First-principles data

1. CoCuTa2 (I4/mmm): DFT-PBEsol (remark: without LO-TO splitting) maximum zone-center phonon frequency (no LO-TO splitting) 239 cm⁻¹
2. Al2C2Hf3V (P3m1): DFT-r2SCAN (remark: without LO-TO splitting) maximum zone-center phonon frequency (no LO-TO splitting) 621 cm⁻¹
3. Au3Bi4Y3 (I-43d): r2SCAN+rVV10 (remark: without LO-TO splitting) maximum zone-center phonon frequency (no LO-TO splitting) 152 cm⁻¹
4. BaTe2O6 (Cmcm): DFT-r2SCAN (remark: without LO-TO splitting) maximum zone-center phonon frequency (no LO-TO splitting) 800 cm⁻¹
5. Al5Ho3O12 (Ia-3d): DFT-r2SCAN (remark: without LO-TO splitting) maximum zone-center phonon frequency (no LO-TO splitting) 875 cm⁻¹
6. A15 Cr3Ir: DFT-r2SCAN (remark: without LO-TO splitting) maximum zone-center phonon frequency (no LO-TO splitting) 263 cm⁻¹
7. Ga2MgN4Sn (Pmm2): HISS (remark: without LO-TO splitting) maximum zone-center phonon frequency (no LO-TO splitting) 754 cm⁻¹
8. BiCuZn (F-43m): PET-OMat-S (machine-learned potential) (remark: without LO-TO splitting) maximum zone-center phonon frequency (no LO-TO splitting) 136 cm⁻¹
9. AgPd2F5 (C2/m): DFT-r2SCAN (remark: without LO-TO splitting) maximum zone-center phonon frequency (no LO-TO splitting) 518 cm⁻¹
10. cubic antiperovskite BiCa3N: DFT-r2SCAN (remark: without LO-TO splitting) maximum zone-center phonon frequency (no LO-TO splitting) 306 cm⁻¹
11. As2BiCsZn4 (P4/mmm), +1% uniaxial deformation along [001]: DFT-PBEsol (remark: without LO-TO splitting) maximum zone-center phonon frequency (no LO-TO splitting) 209 cm⁻¹
12. Cs4FeO3 (P-1): r2SCAN+U+rVV10 (remark: without LO-TO splitting) maximum zone-center phonon frequency (no LO-TO splitting) 561 cm⁻¹
13. Cd4LaY (F-43m): PET-OMAD-S (machine-learned potential) (remark: without LO-TO splitting) maximum zone-center phonon frequency (no LO-TO splitting) 182 cm⁻¹
14. Ag2CdSiSe4 (I-42m), +0.5% uniaxial strain along [001]: DFT-PBEsol (remark: without LO-TO splitting) maximum zone-center phonon frequency (no LO-TO splitting) 400 cm⁻¹
15. GdNaO4Ti (Pbcm): DFT-r2SCAN (remark: has imaginary modes; without LO-TO splitting) maximum zone-center phonon frequency (no LO-TO splitting) 909 cm⁻¹
16. Au2CuMg3 (Cmmm), at the lattice parameters of Mg3Ir2Cu: DFT-r2SCAN (remark: without LO-TO splitting) maximum zone-center phonon frequency (no LO-TO splitting) 352 cm⁻¹